crystal; space group; method; result
Ir₄ZrSc₅; P4/mmm, #123; r²SCAN; "ΔE_hull 68 meV atom⁻¹; cohesive energy per atom 6.32 eV/atom; DOS at EF 0.54 per eV per atom; Sommerfeld constant without mass enhancement 12.8 mJ/(mol K²); ρ 10.02 g cm⁻³; formation energy per atom including spin-orbit coupling -0.874 eV/atom"
AgYGe₂; P2₁/m, #11; r²SCAN; "ΔE_hull 94 meV atom⁻¹; cohesive energy per atom 4.13 eV/atom; DOS at EF 0.19 per eV per atom; Sommerfeld constant without mass enhancement 1.80 mJ/(mol K²); ρ 6.98 g cm⁻³"
Sc3HgO; Pm-3m; r²SCAN; "ΔE_hull 0.0 meV atom⁻¹; cohesive energy per atom 4.71 eV/atom; DOS at EF 0.44 per eV per atom; Sommerfeld constant without mass enhancement 5.20 mJ/(mol K²); ρ 6.87 g cm⁻³; formation energy per atom including spin-orbit coupling -1.664 eV/atom"
Ga₂CuCa₈; C2/m, #12; r²SCAN; "ΔE_hull 42 meV atom⁻¹; cohesive energy per atom 2.60 eV/atom; DOS at EF 0.63 per eV per atom; Sommerfeld constant without mass enhancement 16.3 mJ/(mol K²); ρ 2.59 g cm⁻³"
NiPd5Ga2; Pbam; r²SCAN; "ΔE_hull 66 meV atom⁻¹; cohesive energy per atom 4.29 eV/atom; DOS at EF 0.48 per eV per atom; Sommerfeld constant without mass enhancement 9.12 mJ/(mol K²); ρ 10.69 g cm⁻³"
PtZn3; I4/mmm; r²SCAN; "ΔE_hull 0.0 meV atom⁻¹; cohesive energy per atom 2.96 eV/atom; DOS at EF 0.21 per eV per atom; Sommerfeld constant without mass enhancement 2.04 mJ/(mol K²); ρ 11.66 g cm⁻³; formation energy per atom including spin-orbit coupling -0.426 eV/atom"
CaAgZn2Al2; P-3m1; r²SCAN; "ΔE_hull 118 meV atom⁻¹; cohesive energy per atom 2.69 eV/atom; DOS at EF 0.32 per eV per atom; Sommerfeld constant without mass enhancement 4.50 mJ/(mol K²); ρ 4.82 g cm⁻³"
Ga₄Ru₅W; P4/mmm, #123; r²SCAN; "ΔE_hull 48 meV atom⁻¹; cohesive energy per atom 5.37 eV/atom; DOS at EF 0.77 per eV per atom; Sommerfeld constant without mass enhancement 18.2 mJ/(mol K²); ρ 11.68 g cm⁻³; formation energy per atom including spin-orbit coupling -0.284 eV/atom"